MACE-MPA-0 (machine-learned potential) gives Ti3Ni5Al4 [Pmm2] (remark: doubtful: it relaxed to a cell whose proportions differ from the given one's by over 8%) a bulk modulus K of 149 GPa.
r2SCAN+rVV10 gives MoS4Ta [Cm] an electric field gradient Vzz at Ta of -16.9 ×10²¹ V/m², a (Vxx − Vyy)/Vzz at the Ta site of 0.02, an absolute value of the nuclear quadrupole coupling constant of tantalum of 1298 MHz, a Ta NQR frequency ν_NQR (highest line) of 278 MHz, an electric field gradient Vzz at Mo of -6.52 ×10²¹ V/m² and a (Vxx − Vyy)/Vzz at the Mo site of 0.08.